Calculated properties

| Formula | Space group | Case | Theory | Remark | Result |
|---|---|---|---|---|---|
| hexagonal Y₂Ni₁₂Si₇ | P-6 | - | r2SCAN | - | electron occupation of the 4d subshell per yttrium atom 2.4; Y 4d-band center vs. E_F (occupied states) -3.09 eV; electron occupation of the 3d subshell per nickel atom 8.9; Ni 3d-band center vs. E_F (occupied states) -2.39 eV; electron occupation of the 3p subshell per silicon atom 3.1; Si 3p-band center vs. E_F (occupied states) -4.17 eV |
| Na2Ni(SeO4)2·2H2O | P-1 | - | r2SCAN+U | - | elastic modulus c44 25.7 GPa; elastic modulus c55 26.0 GPa; elastic modulus c66 23.1 GPa; elastic modulus c14 5.3 GPa; elastic modulus c15 -0.8 GPa; elastic modulus c16 -13.7 GPa |
| orthorhombic Th₂O(PO₄)₂ | Cmce | La on the Th site (La(Th)), in the growth that favours it most | r2SCAN with HSE06 band edges | - | defect formation energy at the valence band maximum (q = +2) 1.28 eV; defect formation energy at the valence band maximum (q = 0) 2.52 eV; defect formation energy at the valence band maximum (q = -1) 3.94 eV |
| trigonal ordered CaCd₀.₅Zn₀.₅OS | P3m1 | - | TASK | - | hole effective mass m_h* harmonically averaged over directions 0.702 m0 |
| orthorhombic Ti₃MoIr₂ | Cmmm | - | PET-OMAD-S (machine-learned potential) | - | ΔE_f -0.72 eV atom⁻¹ |
| Cu(001) on TiN(110) (rock salt structure) | - | - | r2SCAN+rVV10 | - | work of separation 2.93 J/m^2; work of adhesion (limited to the metal's work of cohesion) 2.93 J/m^2; contact angle 63.1 °; interfacial distance 2.07 Å |
| trigonal Li₃Fe₂GaO₆ | P-3m1 | - | r2SCAN+U | - | Bader volume averaged over Li sites 3.0 Å3; Bader volume averaged over Fe sites 7.4 Å3; Bader volume averaged over Ga sites 7.0 Å3; Bader volume averaged over O sites 12.9 Å3 |
| monoclinic RbFePuS₃ | P2₁/m | - | r2SCAN+rVV10 | - | transport spin polarisation 100 % |
| triclinic H₃Sn₂PCO₃Cl₂ | P-1 | - | HSE06 | - | calculated widest DOS gap near the Fermi level E_F 4.285 eV; calculated occupied-unoccupied gap 4.285 eV |
| tetragonal WCo₂Cu | I4/mmm | - | MACE-MPA-0 (machine-learned potential) | - | K_0 246 GPa |
| LiInSiO4 | Pnma | holes | HSE06+SOC | - | Seebeck coefficient S at T = 600 K and doping concentration 1e+18 cm⁻³ 808 μV K⁻¹; Seebeck coefficient S at T = 600 K and doping concentration 1e+19 cm⁻³ 610 μV K⁻¹; Seebeck coefficient S at T = 600 K and doping concentration 1e+20 cm⁻³ 412 μV K⁻¹; Seebeck coefficient S at T = 600 K and doping concentration 1e+21 cm⁻³ 215 μV K⁻¹ |
| monoclinic BaFeN₂ | C2/c | - | r2SCAN | - | rms atomic displacement of barium per Cartesian direction at 0 K 0.042 Å; rms atomic displacement of iron per Cartesian direction at 0 K 0.041 Å; rms atomic displacement of nitrogen per Cartesian direction at 0 K 0.063 Å |
| tetragonal CrAu₄ | I4/m | - | r2SCAN | - | vibrational free energy at 50 K 18 meV per atom; vibrational free energy at 100 K 11 meV per atom; vibrational free energy at 200 K -19 meV per atom; vibrational free energy at 298 K -60 meV per atom; vibrational free energy at 600 K -231 meV per atom; vibrational free energy at 1000 K -517 meV per atom |
| orthorhombic Nb₃AuN | Cmcm | - | r2SCAN | - | ρ × λ (worst axis) 22.5 ×10⁻¹⁶ Ω m² |
| rhombohedral ordered Ga₀.₂₅Al₀.₇₅Sb₀.₂₅As₀.₇₅ | R3m | -1.2% uniaxial strain along [1-100] | PBEsol | without LO-TO splitting | maximum zone-center phonon frequency (no LO-TO splitting) 362 cm^-1 |
| tetragonal CuCdF₄ | I4/mcm | - | r2SCAN and HSE06 | - | ω_LO,max 557 cm^-1 |
| a-Se-Ge-Si-In (31 at.% Ge, 13 at.% Si and 12 at.% In, balance Se) | - | - | r2SCAN+rVV10 | a learned potential made the glass | Born effective charge averaged over Ge atoms 1.17 e; Born effective charge averaged over In atoms 2.70 e; Born effective charge averaged over Se atoms -2.09 e; Born effective charge averaged over Si atoms 1.82 e |
| monoclinic MgV₂Te₄ | C2/m | - | r2SCAN | without LO-TO splitting | maximum zone-center phonon frequency (no LO-TO splitting) 259 cm^-1 |
| Pm-3m RuAl (111) on top of P6₃/mmc MoS₂ (0001) | - | - | r2SCAN+rVV10 | this method failed a lab check: work of separation | work of separation 1.72 J/m^2 |
| Gd10Lu3Sc3O24 | P-1 | - | r2SCAN+U ΔSCF, scaled to measurement | - | estimated lowest 4f→5d absorption energy of Ce³⁺ 3.09 eV |
| tetragonal Sr₆Al₇O₁₆F | I-42d | Si on the Al site (Si(Al)), site 16e at 0.02 0.73 0.39, in the growth that favours it most | r2SCAN with HSE06 band edges | - | defect formation energy at the valence band maximum (q = +1) -3.35 eV; defect formation energy at the valence band maximum (q = 0) 1.82 eV; defect formation energy at the valence band maximum (q = -1) 7.29 eV |
| yuanjiangite (AuSn) | - | -0.5% uniaxial strain along [0001] | HSE12 | - | N(E) within ~0.2 eV of E_F 0.299 states/eV per atom; Fermi-surface average of v_F 12.11 10⁵ m/s; strain-induced change in total energy 0.246 meV per atom; tension-positive uniaxial stress -0.671 GPa |
| Te2Se | R3m | - | r2SCAN+rVV10 | - | average self-force constant of Te 83 N/m; average self-force constant of Se 54 N/m |
| cubic TiNiCuZn | F-43m | - | PBEsol | - | N(E) within ~0.2 eV of E_F 0.798 states/eV per atom; Fermi-surface average of v_F 2.945 10⁵ m/s; isotropic shear modulus μ (Hill approximation) 55.83 GPa; VRH-averaged elastic modulus E 150.4 GPa; c11 195.6 GPa; c12 147.8 GPa |
| orthorhombic BaLaAuTe₃(130) slab | Cmcm | top layer Au, then BaTe | r2SCAN+rVV10 | - | surface energy σ 0.47 J/m^2 |
| monoclinic Ge₃TeSe₂ | P2₁/m | holes | HSE06+SOC | - | Seebeck coefficient S at T = 900 K and doping concentration 1e+18 cm⁻³ -123 μV K⁻¹; Seebeck coefficient S at T = 900 K and doping concentration 1e+19 cm⁻³ 134 μV K⁻¹; Seebeck coefficient S at T = 900 K and doping concentration 1e+20 cm⁻³ 185 μV K⁻¹; Seebeck coefficient S at T = 900 K and doping concentration 1e+21 cm⁻³ 55 μV K⁻¹ |
| trigonal KBaSnNb₃O₉ | P3m1 | - | r2SCAN | - | net magnetization 0.00 Bohr magnetons per atom |
| orthorhombic Ru₂NiAl₃ | Cmmm | - | SevenNet-l3i5 (machine-learned potential) | - | volume per atom 13.2 A^3/atom |
| tetragonal Sc₅CoIr₄ | P4/mmm | - | r2SCAN | - | ΔE_f -0.97 eV atom⁻¹ |
| rhombohedral Sc₃Ir₄Ga | R-3m | - | r2SCAN | - | electron occupation of the 3d subshell per scandium atom 1.9; Sc 3d-band center vs. E_F (occupied states) -3.08 eV; electron occupation of the 5d subshell per iridium atom 8.1; Ir 5d-band center vs. E_F (occupied states) -3.12 eV; electron occupation of the 4s subshell per gallium atom 1.2; Ga 4s-band center vs. E_F (occupied states) -7.63 eV |
| rhombohedral Sr₃Cu₂Ga₇ | R-3m | - | r2SCAN | - | K_0 60 GPa |
| triclinic C₁₂H₁₀CdN₆O₃ | P-1 | - | r2SCAN+rVV10 | - | ΔE_f -0.20 eV atom⁻¹ |